Simulation summary

Within r2SCAN+rVV10 with HSE06 band edges, an α-Co2Si(101) contact to monoclinic MgMoO4(110) (remark: this method failed a lab check: a barrier's change between two metals on one substrate) is found to have an electron Schottky barrier of 1.37 eV and a hole Schottky barrier of 3.75 eV.